Calculated properties

hexagonal intermetallic IrCu3 in P6_3/mmc, hexagonal was studied in MACE-MPA-0 (machine-learned potential), where its cell volume (8 atoms) equals 101.1 Å³ and its volume per atom equals 12.64 Å³.

Within GGA-PBEsol, monoclinic intermetallic RuCuAl2 in Cm, monoclinic is found to have a unit cell volume (8 atoms) of 104.8 Å³.

hexagonal yttrium hafnium germanide Y3Hf2Ge3 in P6_3/mcm, hexagonal was studied in r2SCAN meta-GGA, where its unit cell volume equals 356.2 Å³, its number of atoms in the cell equals 16 and its volume per atom equals 22.26 Å³.

tetragonal Y4Sb3O in I-42d, tetragonal was studied in r2SCAN meta-GGA, where its unit cell volume equals 846.1 Å³ and its number of formula units Z equals 4.

Within GGA-PBEsol, rhombohedral PbHg4SeTe4 in R3m, rhombohedral is found to have a unit-cell volume (hexagonal axes, Z = 3) of 1063 Å³ and a volume per atom of 35.42 Å³.

hexagonal tungsten silicide WSi in P-6m2, hexagonal was studied in GGA-PBE, where its cell volume V (2 atoms) equals 30.11 Å³.

Within AM05, orthorhombic intermetallic TaPt2 in Cmcm, orthorhombic is found to have a cell volume of 188.9 Å³ and a number of atoms in the cell of 12.

Within SevenNet-0 (machine-learned potential), trigonal Ca6O4SeS in P-3m1, trigonal is found to have a cell volume of 208.5 Å³ and a number of formula units Z of 1.

orthorhombic SrMnB3O7 in Cmme, orthorhombic was studied in PBE+U, where its unit cell volume (48 atoms) equals 456.5 Å³.

Within GGA-PBEsol, HfPdCu in P4/mmm is found to have a volume of the unit cell (Z = 2) of 93.49 Å³.

rhombohedral intermetallic YLuZn17 in R3m, rhombohedral was studied in AM05, where its unit cell volume (hexagonal axes, 57 atoms) equals 829.2 Å³.

Within r2SCAN meta-GGA, hexagonal intermetallic Zr6FeBi2 in P-62m, hexagonal is found to have a unit cell volume (Z = 1) of 198.7 Å³.

hexagonal SnSiO4 in P-6m2, hexagonal was studied in rigid-ion Morse (force field), where its volume of the unit cell equals 270.3 Å³, its number of formula units Z equals 2 and its volume per atom equals 22.52 Å³.

orthorhombic intermetallic TiFeNiPt in Pmmm, orthorhombic was studied in r2SCAN meta-GGA, where its volume of the conventional unit cell (4 atoms) equals 52.36 Å³.

monoclinic Ge7Si2C3 in Cm, monoclinic was studied in GGA-PBEsol, where its unit cell volume (Z = 2) equals 392.5 Å³.

Li3Mn4O8 in C2/m was studied in r2SCAN meta-GGA, where its volume of the unit cell (Z = 2) equals 285.9 Å³.

Within r2SCAN meta-GGA, orthorhombic ordered LaGa0.5Al1.5 in Pmm2, orthorhombic is found to have a conventional cell volume of 151.4 Å³ and a number of atoms in the cell of 6.

Within GGA-PBEsol, monoclinic silver aluminum gallium selenide Ag3Al2GaSe6 in C2, monoclinic is found to have a cell volume (Z = 2) of 579.1 Å³ and a volume per atom of 24.13 Å³.

tetragonal intermetallic WNi4Al3 in I4/mmm, tetragonal was studied in GGA-PBEsol, where its unit cell volume (16 atoms) equals 196.2 Å³.

orthorhombic Si4GeSn3 in Cmm2, orthorhombic was studied in GGA-PBEsol, where its unit-cell volume equals 404.6 Å³, its number of formula units Z equals 2 and its volume per atom equals 25.29 Å³.

hexagonal intermetallic LaPd2Ga3 in P6/mmm, hexagonal was studied in r2SCAN meta-GGA, where its volume of the unit cell (6 atoms) equals 110.0 Å³ and its volume per atom equals 18.33 Å³.

Within r2SCAN meta-GGA, orthorhombic tungsten chromium boride W3CrB3 in Cmcm, orthorhombic is found to have a conventional cell volume (28 atoms) of 293.4 Å³ and a volume per atom of 10.48 Å³.

Within r2SCAN+rVV10, trigonal BiTeCl (bismuth tellurochloride) in P-3m1, trigonal is found to have a unit cell volume (6 atoms) of 198.7 Å³ and a volume per atom of 33.11 Å³.

Within GGA-PBEsol, LaBiAl2O6 in Imm2 is found to have a unit-cell volume of 217.2 Å³ and a number of atoms in the cell of 20.

Within GGA-PBEsol, tetragonal intermetallic WCuIrRh in I-4m2, tetragonal is found to have a unit cell volume (8 atoms) of 109.1 Å³.

Ge2ZrO6 in Immm was studied in GGA-PBE, where its unit-cell volume (Z = 2) equals 186.7 Å³ and its volume per atom equals 10.37 Å³.

Within PET-MAD-S 1.6 (machine-learned potential), cubic beryllium zinc selenide Be3ZnSe4 in P-43m, cubic is found to have a conventional cell volume of 148.0 Å³ and a number of formula units Z of 1.

Within r2SCAN+rVV10, tetragonal Mo3Sb5Te2 in I4/mmm, tetragonal is found to have a unit cell volume of 884.8 Å³, a number of atoms in the cell of 40 and a volume per atom of 22.12 Å³.

tetragonal intermetallic MnNi6Pt in P4/mmm, tetragonal was studied in GGA-PBEsol (remark: doubtful), where its unit cell volume (Z = 1) equals 89.89 Å³.

Within r2SCAN meta-GGA, rhombohedral scandium bismuth aluminum oxide Sc2BiAlO6 in R3, rhombohedral is found to have a cell volume V (hexagonal axes) of 347.5 Å³, a number of formula units Z of 3 and a volume per atom of 11.58 Å³.

Within MACE-MPA-0 (machine-learned potential), trigonal WSiC2 in P3m1, trigonal is found to have a volume of the unit cell of 137.6 Å³ and a number of formula units Z of 3.

trigonal ordered Sn0.25Si0.75 in P3m1, trigonal was studied in GFN1-xTB (tight binding), where its cell volume V equals 96.51 Å³, its number of atoms in the cell equals 4 and its volume per atom equals 24.13 Å³.